crystal, space group, case, method, remark, result
PbMgO(CO3), Pnma, -, HSE, -, calculated least direct gap 4.02 eV; density 5.59 g/cm³; energy above competing phases 14 meV/atom
TlH2PO3Se, Cm, -, r2SCAN shifted to the HSE06 gap, -, onset of direct absorption at 1 per μm 3.92 eV; calculated onset above band gap 0.01 eV; onset of direct absorption at 10 per μm 4.31 eV; direct absorption at 589 nm 0.00 per μm; efficiency of an ideal solar cell 0.5 μm thick by direct absorption 0.1 %
LaGaSn, "P3m1, No. 156", -, r²SCAN, -, "electrons per atom (filled shells, La 5d) 2.2; band centre from the Fermi level (filled shells, La 5d) -2.39 eV; electrons per atom (filled shells, La 4f) 0.2; band centre from the Fermi level (filled shells, La 4f) -1.68 eV; electrons per atom (filled shells, Ga 4s) 1.1; band centre from the Fermi level (filled shells, Ga 4s) -6.77 eV"
RuAg2SOF4, "Cm, No. 8", -, r2SCAN+rVV10, -, calculated band gap 0.4 eV
Nb12AlSn3, "Pmmm, No. 47", -, r²SCAN, -, elastic constant (C11) 241 GPa; elastic constant (C12) 139 GPa; elastic constant (C13) 131 GPa; elastic constant (C22) 249 GPa; elastic constant (C23) 126 GPa; elastic constant (C33) 244 GPa
C18H32O22Y2, "P-1, No. 2", -, r2SCAN+rVV10, -, elastic constant (C44) 18.7 GPa; elastic constant (C55) 11.9 GPa; elastic constant (C66) 15.0 GPa; elastic constant (C14) 0.7 GPa; elastic constant (C15) -5.8 GPa; elastic constant (C16) -3.2 GPa
NaNbCl6, P21/c, -, r2SCAN+rVV10, -, exfoliation energy 14.5 meV/Å²; exfoliation energy 39 meV/atom; layer ionisation energy 7.99 eV; layer electron affinity 5.38 eV; layer thickness between outermost nuclei 9.29 Å
PbGaBrCl2, "P2_1/m, No. 11", -, r2SCAN+rVV10, -, calculated least direct gap 3.28 eV; calculated band gap with spin-orbit coupling 2.62 eV
anatase TiO2, "I4_1/amd, No. 141", nearest-neighbor Al_{Ti}–Mg_{Ti} pair, HSE, the host may rearrange around Al_Ti–Mg_Ti(+1); a lower state of Al_Ti–Mg_Ti(+1) may be missing; the host may rearrange around Al_Ti–Mg_Ti(0), transition level above valence band (+1/0) 0.92 eV; transition level below conduction band (+1/0) 2.73 eV
YIr2Ga2, "I4/mmm, No. 139", -, r²SCAN, -, states at Fermi level with spin-orbit coupling 0.39 per eV per atom
"P42/mnm MoO2(100) on I41/amd Mg2NF(101), fit 2", -, -, r2SCAN+rVV10, -, shortest distance across 1.95 Å; interface dipole 1.96 eV
A15 Nb3Al (211) surface, "Pm-3n, No. 223", -, r²SCAN, -, work function 3.9 eV
La2PdGa3Al4, "P-4m2, No. 115", -, r²SCAN, -, volume 20 Å³ per atom
Bi3InMo2O12, C2/c, Bi on In's site, r2SCAN with HSE06 band edges, further charges may be stable, transition level above valence band (+2/0) 1.38 eV; transition level below conduction band (+2/0) 2.58 eV
CrMoF6, "R-3, No. 148", -, r2SCAN+U+rVV10, -, shear modulus 32 GPa; Young's modulus 77 GPa
Ag3PO4 (112) surface, "I-42m, No. 121", "O termination above Ag3P, from the bulk band edges", r²SCAN, -, surface electron affinity 6.0 eV
Ca2BiH, "P4/nmm, No. 129", temperature: 300 K, r²SCAN, -, frequency below which heat is carried in 100 nm grains (50%) 61 cm-1; frequency below which heat is carried in 100 nm grains (90%) 204 cm-1
InNbB2O6, "Pmn2_1, No. 31", mobile electrons, r2SCAN with spin–orbit coupling, -, highest power factor over relaxation time (300 K) 9.5 ×10¹⁰ W/(m K² s); highest power factor over relaxation time (600 K) 29 ×10¹⁰ W/(m K² s); highest power factor over relaxation time (900 K) 46 ×10¹⁰ W/(m K² s)
HfSe2 on MoSeTe, -, -, r2SCAN+rVV10 with HSE06 band edges, "unreliable, as it has next to no gap; this method failed a lab check: barrier for holes", hole barrier from the lower sheet into the upper 0.802 eV
MnSc2SnO6, "R3, No. 146", temperature: 600 K, r2SCAN+U, -, frequency below which heat is carried in 100 nm grains (50%) 84 cm-1; frequency below which heat is carried in 100 nm grains (90%) 221 cm-1
Pt4Au5, "I4/mmm, No. 139", -, r²SCAN, -, interband ε2 (0.5 eV) 60; interband ε2 (0.75 eV) 40; interband ε2 (1 eV) 38; interband ε2 (1.25 eV) 32; interband ε2 (1.5 eV) 26; interband ε2 (2 eV) 19
ordered SrAg2In0.5Ga1.5, "P-4m2, No. 115", -, r²SCAN, -, plasma frequency 5.12 eV; rms Fermi velocity 7.20 ×10⁵ m/s; resistivity times mean free path 14.0 ×10⁻¹⁶ Ω m²; lowest plasma frequency 2.97 eV; highest plasma frequency 5.91 eV; resistivity times mean free path along best axis 10.6 ×10⁻¹⁶ Ω m²
Sc3Pd4Si4, "Immm, No. 71", -, r²SCAN, -, interband ε2 (3 eV) 13; interband ε2 (5 eV) 8.2
NbSn2, "Fddd, No. 70", -, linear response in PBEsol, -, electron-phonon coupling λ 0.638
Sr6GeO8, Fm-3m, -, r²SCAN, -, strongest infrared line 294 cm-1; strongest infrared line's intensity 4343 km/mol; total infrared intensity 9513 km/mol; highest polar longitudinal frequency 516 cm-1
InGa2TeSe2, "Cm, No. 8", "nanosheet, number of layers: 1", r2SCAN+D3(BJ), -, cleavage energy 0.3 J/m²
CdCN3H6Br3, "C2/c, No. 15", -, r2SCAN+rVV10, -, gap slope with pressure -9.9 meV/GPa; calculated gap slope with log volume 0.15 eV; calculated least direct gap slope with log volume 0.14 eV; hydrostatic bulk modulus 14.8 GPa
Hf4CuSi3, Pmm2, -, r²SCAN, -, elastic constant (C11) 222 GPa; elastic constant (C12) 127 GPa; elastic constant (C13) 93.9 GPa; elastic constant (C22) 266 GPa; elastic constant (C23) 82.2 GPa; elastic constant (C33) 315 GPa
BeAlB, "F-43m, No. 216", -, HSE, -, "complexity factor of the holes in HSE06 8.2; hole mass in HSE06, in the lightest direction 0.31 mₑ; hole mass in HSE06, in the heaviest direction 0.31 mₑ; least vertical distance from the holes' band to the next, near its edge, in HSE06 0.00 eV; assured complexity factor of the holes in HSE06 8.2; assured density-of-states mass of the holes in HSE06 1.26 mₑ"
RbVP2S7 (10-1) surface, "C2, No. 5", "S termination above P, S, S and RbVS, from the bulk band edges", r2SCAN+rVV10, -, surface electron affinity 4.7 eV
Ga4GeSb2Se, "I-42m, No. 121", temperature: 300 K, r2SCAN+rVV10, -, cubic forces at classical thermal displacements percent of harmonic 18; four phonon percent of heat carrying phonons scattering 11; tunnelling percent of conductivity 1
AgCuIn2Se4, I-4, -, GGA-PBEsol, -, lowest optical phonon at the zone centre (negative if imaginary) 39.64 cm⁻¹